Within r2SCAN+rVV10, HgCd3Se4 (P-43m, cubic) is found to have a ΔE(VB1–VB2) of 0.00 eV.
Within r2SCAN, BaAgAu2Si (P4/mmm, tetragonal) is found to have an optical absorption per unit volume of a small spherical particle in water between 400 and 700 nm of 23 μm²/μm³ and an optical absorption per unit volume of a small spherical particle in water between 700 and 1350 nm of 9.0 μm²/μm³.
Within r2SCAN+rVV10, InGaN2(010) [wurtzite (10-10)]/BaCu2O2(100) is found to have an interfacial work of separation of 1.51 J m-2, a minimum interfacial distance of 1.88 angstrom and an interface dipole (ID) of 1.09 eV.
2H-tungsten(IV) selenide was studied in G0W0 with spin-orbit coupling, where its calculated Eg equals 1.39 eV. In experiments on it, the band gap is 1.2 eV (n-type).
Within r2SCAN, In5Al3P7As (R3m) is found to have a lattice parameter a of 4.076 angstrom and a c-axis lattice parameter of 80.14 angstrom.
Within r2SCAN+rVV10 with HSE06 band edges, the point defect Sb_Se in BaSb2Se4 (P21/c, monoclinic) (4e site (0.4, 0.08, 0.4)) (remark: further charges may be stable) is found to have a N_unpaired (q = +2) of 1, a N_unpaired (q = +1) of 0.00 and a N_unpaired (q = -1) of 0.00.
Within r2SCAN, Ag3Ga2 (Pnma, orthorhombic) is found to have a ΔHf of 0.06 eV atom⁻¹.
CuGaW2O8 (C2/c, monoclinic) was studied in r2SCAN, where its energy above the convex hull equals 20 meV atom⁻¹, its cohesive energy equals 5.81 eV atom⁻¹, its crystallographic density Dx equals 8.12 g/cm3 and its formation enthalpy with spin-orbit coupling equals -2.016 eV atom⁻¹.
the (100) half-Heusler ZrRuSb surface was studied in r2SCAN, where its work function φ equals 3.60 eV.
Within r2SCAN+rVV10, SbAs2Se6 (C2/c, monoclinic) is found to have a ΔHf of -0.05 eV atom⁻¹.
La4Pd3Cu (Pmm2, orthorhombic) was studied in r2SCAN, where its real part of the relative permittivity at 633 nm equals -1.9 and its optical dielectric constant (imaginary part, 633 nm) equals 15.
Within r2SCAN shifted to the HSE06 gap, niobia (P212121, orthorhombic) is found to have a refractive index along the a axis at 589 nm of 2.20, a refractive index along the b axis at 589 nm of 2.12 and a refractive index n in the crystallographic c direction at λ = 589 nm of 2.18. Experiment gives Nb2O5 (B, C2/c) a refractive index of 2.64 (at 632.8 nm).
Within r2SCAN, germanium oxide (Pbcn, orthorhombic) is found to have a ΔE(VB1–VB2) of 0.00 eV.
YAg5 (C2/m, monoclinic) was studied in r2SCAN, where its principal component of the electric field gradient at the yttrium site equals -3.51 ×10²¹ V/m² and its asymmetry parameter of the electric field gradient at Y equals 0.59.
CsK2ZnH5 (I4/mcm, tetragonal) was studied in r2SCAN, where its electron effective mass m* equals 0.64 m_0.
3R-calcium digermanide was studied in r2SCAN, where its NN Ge–Ge separation equals 2.54 angstrom and its first-neighbor distance r(Ca–Ge) equals 3.09 angstrom.